DFT results

orthorhombic Y2TeS2 (Immm)
functional: Boltzmann equation in r2SCAN+rVV10
share of the lattice thermal conductivity that is tunnelling between modes at 300 K by the Boltzmann equation in r2SCAN: 2.23 %
ratio of the best direction's lattice thermal conductivity to the worst's at 300 K by the Boltzmann equation in r2SCAN: 1.58
lattice thermal conductivity in its worst direction at 300 K by the Boltzmann equation in r2SCAN: 3.70 W/(m K)
mean width of the phonons, as a share of their frequency, at 300 K by the Boltzmann equation in r2SCAN: 5.09 %
mean lattice thermal conductivity at 300 K by the Boltzmann equation in r2SCAN: 5.00 W/(m K)
mean lattice thermal conductivity in r2SCAN with dispersion forces at 300 K in grains of 20 nm: 2.25 W/(m K)

fluorite calcium fluoride (111) deposited on cubic germanium(111)
functional: r2SCAN+rVV10
work of separation: 0.366 J/m²
shortest distance across: 3.33 Å
interface dipole: -0.217 eV

CaCd2Se3 (Imm2)
functional: r2SCAN+rVV10
lattice thermal conductivity in its best direction at 300 K by the Boltzmann equation in r2SCAN: 2.94 W/(m K)

rhombohedral Ac2SiI2 (R-3m)
functional: r2SCAN+rVV10 shifted to the HSE06 gap
refractive index at long wavelengths: 3.14
electronic permittivity: 9.84
refractive index at 589 nm: 2.32
birefringence at long wavelengths: 0.661
birefringence at 589 nm: 0.971
onset of direct absorption at 1 per μm: 0.83 eV